Calculated properties

* Ta2TiSb (space group P4_2/mmc): r2SCAN meta-GGA volume of the unit cell (8 atoms) 144.7 Å³
* ordered Rb0.5Na0.5As (space group C222_1): r2SCAN+rVV10 unit cell volume 484.8 Å³, number of atoms in the cell 16
* Al3Ta2C4 (space group P6_3/mmc): r2SCAN meta-GGA volume of the conventional unit cell 200.4 Å³, number of formula units Z 2, volume per atom 11.13 Å³
* ZnPd6Ta (space group P4/mmm): PET-OMat-S (machine-learned potential) unit cell volume 122.2 Å³, number of atoms in the cell 8, volume per atom 15.28 Å³